## CaIrO3 (Pnma), neutral Ca vacancy, Ca-rich
r²SCAN results
formation enthalpy: 7.1 eV

## Sr4Ga2O7 (P21/c, monoclinic), neutral oxygen-site vacancy, site 4e at 0.5 0.68 0.67, O-rich
r²SCAN results
formation enthalpy: 4.4 eV

## La4ScAu2Bi (I4/mcm), neutral Bi vacancy, Bi-rich
r2SCAN+rVV10 results
formation enthalpy: 3.8 eV

## MgAg3ZnGa (P21/m), neutral Zn-on-Ga antisite, 36-atom cell, from the pure elements
r2SCAN+D3(BJ)-ATM results
formation enthalpy: 0.0 eV

## ScHf3Pt4Ge4 (P-43m, cubic), neutral hafnium-site vacancy, Hf-rich
r²SCAN results
formation enthalpy: 4.4 eV

## URuGa (P31m, trigonal), neutral ruthenium-site vacancy (next to 3 Ga and 6 U), 27-atom cell, from the pure elements
r²SCAN results
remark: doubtful: it includes the strain energy of another functional's geometry
formation enthalpy: 3.6 eV

## ordered In0.875Ga0.125P0.875Sb0.125 (Cm, monoclinic), neutral indium self-interstitial, 32-atom cell, from the pure elements
SG4 results
remark: doubtful: it includes the strain energy of another functional's geometry
formation enthalpy: 2.3 eV

## Ru7IrSi8 (Fmmm, orthorhombic), neutral ruthenium-site vacancy (site 3 of 3), 32-atom cell, from the pure elements
r²SCAN results
formation enthalpy: 1.6 eV

## Mg2Hf2Zr (I4/mmm, tetragonal), neutral zirconium-site vacancy, 25-atom cell, from the pure elements
r2SCAN+SOC results
remark: doubtful: it includes the strain energy of another functional's geometry
formation enthalpy: 3.1 eV

## RbAlC2O6 (R-3, rhombohedral), neutral aluminum-site vacancy, 40-atom cell, from the pure elements
PBEsol results
formation enthalpy: 12.0 eV

## Y10NiAl3 (P63/mmc, hexagonal), neutral yttrium-site vacancy, site 2a at 0 0 0, Y-rich
r²SCAN results
formation enthalpy: 1.4 eV

## InAl3B2P6 (P1), neutral P vacancy (site 1 of 6), 24-atom cell, from the pure elements
PET-OMat-S (machine-learned potential) results
formation enthalpy: 3.2 eV